First-principles data

Within r²SCAN+rVV10, P6/mmm ScB2(0001) on P63mc AlN(0001)B, fit 2 (remark: this method failed a lab check: work of separation) is found to have a work of separation per unit area of 4.65 J m-2.
zinc tin antimonide (101) grown on cadmium tin arsenide (101), lattice match 2 was studied in r²SCAN+rVV10, where its work of separation per unit interface area equals 1.32 J m-2 and its closest approach of atoms across the junction equals 2.45 Å.
gadolinium oxide (110) grown on aluminum antimonide (110) was studied in r²SCAN+rVV10, where its work of separation per unit area equals 0.80 J m-2, its d_min (film–substrate) equals 1.77 Å and its interface dipole potential equals -1.91 eV.
sodium bismuthate (0001) grown on magnesium aluminate (111) was studied in r²SCAN+rVV10, where its work of separation per unit area equals 2.14 J m-2, its d_min (film–substrate) equals 1.76 Å and its interface dipole potential equals 0.639 eV.